Computed values

Compound	Symmetry	Functional	Result
CsCl-type MnHg	Pm-3m	r2SCAN meta-GGA	Bader volume averaged over Mn sites 13.1 Å3; Bader volume averaged over Hg sites 23.4 Å3
CsK2SbS4	I-42m	r²SCAN+rVV10	Bader volume averaged over Cs sites 41.3 Å3; Bader volume averaged over K sites 23.3 Å3; Bader volume averaged over Sb sites 19.3 Å3; Bader volume averaged over S sites 40.7 Å3
NaBrO3	P213	r2SCAN meta-GGA	Bader volume averaged over Na sites 8.8 Å3; Bader volume averaged over Br sites 13.6 Å3; Bader volume averaged over O sites 17.3 Å3
Ag1 Ca2 Pd4 Sb3	P-4m2, No. 115	r2SCAN meta-GGA	Bader volume averaged over Ca sites 15.0 Å3; Bader volume averaged over Pd sites 22.5 Å3; Bader volume averaged over Ag sites 20.4 Å3; Bader volume averaged over Sb sites 26.0 Å3
Ag1 Pd5 Si1	P4/mmm, No. 123	r2SCAN meta-GGA	Bader volume averaged over Pd sites 16.6 Å3; Bader volume averaged over Ag sites 15.4 Å3; Bader volume averaged over Si sites 9.4 Å3
Ti8C3P2N3	P-3m1	r2SCAN meta-GGA	Bader volume averaged over Ti sites 8.2 Å3; Bader volume averaged over C sites 12.7 Å3; Bader volume averaged over P sites 18.6 Å3; Bader volume averaged over N sites 11.8 Å3
Y3PdSn3Ge2	P-62m	r2SCAN meta-GGA	Bader volume averaged over Y sites 17.0 Å3; Bader volume averaged over Pd sites 21.1 Å3; Bader volume averaged over Sn sites 26.3 Å3; Bader volume averaged over Ge sites 28.0 Å3
Cl9 K3 Li1 Mn2	P-3m1, No. 164	r²SCAN+U	Bader volume averaged over K sites 22.2 Å3; Bader volume averaged over Li sites 3.6 Å3; Bader volume averaged over Mn sites 10.1 Å3; Bader volume averaged over Cl sites 30.3 Å3
Au1 Bi8 Ni3	R-3, No. 148	r2SCAN meta-GGA	Bader volume averaged over Ni sites 15.3 Å3; Bader volume averaged over Au sites 25.2 Å3; Bader volume averaged over Bi sites 27.8 Å3
RuPd12Pt3	P4/mmm	r2SCAN meta-GGA	Bader volume averaged over Ru sites 14.4 Å3; Bader volume averaged over Pd sites 14.5 Å3; Bader volume averaged over Pt sites 17.0 Å3
Zr4GaGe	P4/mcc	r2SCAN meta-GGA	Bader volume averaged over Zr sites 19.1 Å3; Bader volume averaged over Ga sites 22.2 Å3; Bader volume averaged over Ge sites 22.6 Å3
Ag1 Cu1 Zn1 Zr1	F-43m, No. 216	r2SCAN meta-GGA	Bader volume averaged over Zr sites 14.2 Å3; Bader volume averaged over Cu sites 16.2 Å3; Bader volume averaged over Ag sites 19.6 Å3; Bader volume averaged over Zn sites 14.8 Å3
C18H14N2O2S2	P21/c	r²SCAN+rVV10	Bader volume averaged over C sites 9.4 Å3; Bader volume averaged over H sites 6.1 Å3; Bader volume averaged over O sites 14.3 Å3; Bader volume averaged over N sites 15.7 Å3; Bader volume averaged over S sites 25.2 Å3
Cr3 P1	Pm-3n, No. 223	r2SCAN meta-GGA	Bader volume averaged over Cr sites 9.6 Å3; Bader volume averaged over P sites 14.6 Å3
PdSBrCl	P-1	r²SCAN+rVV10	Bader volume averaged over Pd sites 17.5 Å3; Bader volume averaged over S sites 19.5 Å3; Bader volume averaged over Br sites 31.2 Å3; Bader volume averaged over Cl sites 25.7 Å3
Al1 In5	Cm, No. 8	r2SCAN meta-GGA	Bader volume averaged over In sites 26.3 Å3; Bader volume averaged over Al sites 19.7 Å3
Bi1 Ga1 Sr4	C2/c, No. 15	r2SCAN meta-GGA	Bader volume averaged over Sr sites 29.5 Å3; Bader volume averaged over Ga sites 54.2 Å3; Bader volume averaged over Bi sites 69.6 Å3
Cu5 In1 Si1	P4/mmm, No. 123	r2SCAN meta-GGA	Bader volume averaged over Cu sites 13.2 Å3; Bader volume averaged over In sites 16.8 Å3; Bader volume averaged over Si sites 13.3 Å3
P3 Y1 Zn3	P63/mmc, No. 194	r2SCAN meta-GGA	Bader volume averaged over Y sites 14.8 Å3; Bader volume averaged over Zn sites 14.4 Å3; Bader volume averaged over P sites 25.8 Å3
Al1 Li4 O6 Sb1	C2, No. 5	r2SCAN meta-GGA	Bader volume averaged over Li sites 2.9 Å3; Bader volume averaged over Al sites 3.2 Å3; Bader volume averaged over Sb sites 8.6 Å3; Bader volume averaged over O sites 13.8 Å3
ZnTiF6·6H2O	R-3, No. 148	r²SCAN+rVV10	Bader volume averaged over Zn sites 8.6 Å3; Bader volume averaged over Ti sites 6.4 Å3; Bader volume averaged over O sites 18.2 Å3; Bader volume averaged over H sites 1.9 Å3; Bader volume averaged over F sites 15.9 Å3
Ac2 Ni2 Se1	R-3m, No. 166	r²SCAN+rVV10	Bader volume averaged over Ac sites 26.2 Å3; Bader volume averaged over Ni sites 19.4 Å3; Bader volume averaged over Se sites 34.3 Å3
Ga3 N3 O1 Zn1	P1, No. 1	r2SCAN meta-GGA	Bader volume averaged over Zn sites 10.6 Å3; Bader volume averaged over Ga sites 9.2 Å3; Bader volume averaged over O sites 12.7 Å3; Bader volume averaged over N sites 13.7 Å3
K2 Ni1 O6 P2	R-3m, No. 166	r²SCAN+U	Bader volume averaged over K sites 17.3 Å3; Bader volume averaged over Ni sites 9.0 Å3; Bader volume averaged over P sites 5.2 Å3; Bader volume averaged over O sites 14.7 Å3
C11H18Cl3N2NbO2	P-1, No. 2	r²SCAN+rVV10	Bader volume averaged over N sites 12.2 Å3; Bader volume averaged over H sites 6.4 Å3; Bader volume averaged over Nb sites 11.3 Å3; Bader volume averaged over C sites 9.8 Å3; Bader volume averaged over O sites 11.1 Å3; Bader volume averaged over Cl sites 31.8 Å3
Au1 Cd1 O1 Rb2	P21/m, No. 11	r²SCAN+rVV10	Bader volume averaged over Rb sites 27.6 Å3; Bader volume averaged over Au sites 37.1 Å3; Bader volume averaged over Cd sites 23.0 Å3; Bader volume averaged over O sites 20.3 Å3
L12 TiCo3	Pm-3m, No. 221	r2SCAN meta-GGA	Bader volume averaged over Ti sites 8.8 Å3; Bader volume averaged over Co sites 12.4 Å3
La2 Pb1 Sb1	Cmcm, No. 63	r²SCAN+rVV10	Bader volume averaged over La sites 25.6 Å3; Bader volume averaged over Pb sites 39.7 Å3; Bader volume averaged over Sb sites 45.5 Å3
C19H15FeNO3	P-1, No. 2	r²SCAN+rVV10	Bader volume averaged over N sites 7.0 Å3; Bader volume averaged over H sites 6.1 Å3; Bader volume averaged over Fe sites 10.3 Å3; Bader volume averaged over C sites 10.3 Å3; Bader volume averaged over O sites 16.9 Å3
Au1 Ca2 Pt2	C2/c, No. 15	r2SCAN meta-GGA	Bader volume averaged over Ca sites 13.4 Å3; Bader volume averaged over Pt sites 26.4 Å3; Bader volume averaged over Au sites 26.7 Å3
Br9 Cu2 K3 Ni1	C2/m, No. 12	r²SCAN+U+rVV10	Bader volume averaged over K sites 22.1 Å3; Bader volume averaged over Cu sites 12.1 Å3; Bader volume averaged over Ni sites 11.1 Å3; Bader volume averaged over Br sites 33.6 Å3
Br3 Li2 Rb1	Immm, No. 71	r²SCAN+rVV10	Bader volume averaged over Rb sites 28.2 Å3; Bader volume averaged over Li sites 3.9 Å3; Bader volume averaged over Br sites 41.8 Å3